Computed values

SnInPd2Ba (P4/nmm)
functional: r2SCAN
density of states at the Fermi level with spin-orbit coupling: 0.64 per eV per atom

PtIrHfMg (I-4m2)
functional: r2SCAN
density of states at the Fermi level with spin-orbit coupling: 0.24 per eV per atom
cohesive energy per atom with spin-orbit coupling (SOC): 5.77 eV per atom

Sn4Cu3MgCa2 (P-4m2)
functional: r2SCAN
density of states at the Fermi level with spin-orbit coupling: 0.38 per eV per atom

Bi2TbLi3 (P-3m1)
functional: r2SCAN
density of states at the Fermi level with spin-orbit coupling: 0.07 per eV per atom

PbCeN (P4/nmm)
functional: r2SCAN
density of states at the Fermi level with spin-orbit coupling: 0.46 per eV per atom

AuBiTe2 (R-3m)
functional: r2SCAN+rVV10
density of states at the Fermi level with spin-orbit coupling: 0.40 per eV per atom

Sn2IrEu (Cmcm)
functional: r2SCAN
density of states at the Fermi level with spin-orbit coupling: 0.75 per eV per atom

ordered Hf2In0.5Ga0.5P (P-6m2)
functional: r2SCAN
density of states at the Fermi level with spin-orbit coupling: 0.34 per eV per atom

Sn2Ga3AgCa3 (P-62m)
functional: r2SCAN
density of states at the Fermi level with spin-orbit coupling: 0.22 per eV per atom

Ti2Hf4C3P3 (C2/c)
functional: r2SCAN
density of states at the Fermi level with spin-orbit coupling: 0.46 per eV per atom
cohesive energy per atom with spin-orbit coupling (SOC): 6.71 eV per atom

Sn12Pd4Ca (Im-3)
functional: r2SCAN
density of states at the Fermi level with spin-orbit coupling: 0.46 per eV per atom

Sc5SbTe5 (C2/m)
functional: r2SCAN+rVV10
density of states at the Fermi level with spin-orbit coupling: 0.41 per eV per atom

BiIn2Pu (P4/mmm)
functional: r2SCAN+rVV10
density of states at the Fermi level with spin-orbit coupling: 0.68 per eV per atom

SnPt2SrSb (P21/m)
functional: r2SCAN
density of states at the Fermi level with spin-orbit coupling: 0.39 per eV per atom

GaPtFeTi (F-43m)
functional: r2SCAN
density of states at the Fermi level with spin-orbit coupling: 0.34 per eV per atom

SnY6Ge2Te3 (C2/m)
functional: r2SCAN+rVV10
density of states at the Fermi level with spin-orbit coupling: 0.13 per eV per atom

Pt6VNb (P4/mmm)
functional: r2SCAN
density of states at the Fermi level with spin-orbit coupling: 0.48 per eV per atom
cohesive energy per atom with spin-orbit coupling (SOC): 5.80 eV per atom

Bi2ZnY5 (Pnma)
functional: r2SCAN+rVV10
density of states at the Fermi level with spin-orbit coupling: 0.44 per eV per atom

PtNi14Mn (Amm2)
functional: r2SCAN
density of states at the Fermi level with spin-orbit coupling: 1.02 per eV per atom
cohesive energy per atom with spin-orbit coupling (SOC): 4.56 eV per atom

Mg3GaSn4 (Pmmm)
functional: r2SCAN
density of states at the Fermi level with spin-orbit coupling: 0.40 per eV per atom

Pd9CrTe2 (P4/mmm)
functional: r2SCAN
density of states at the Fermi level with spin-orbit coupling: 0.79 per eV per atom

BaInSn (P-6m2)
functional: r2SCAN
density of states at the Fermi level with spin-orbit coupling: 0.49 per eV per atom

BaIr2AsP (I4mm)
functional: r2SCAN
density of states at the Fermi level with spin-orbit coupling: 0.53 per eV per atom

Ir2NiY2 (Immm)
functional: r2SCAN
density of states at the Fermi level with spin-orbit coupling: 0.52 per eV per atom
cohesive energy per atom with spin-orbit coupling (SOC): 5.81 eV per atom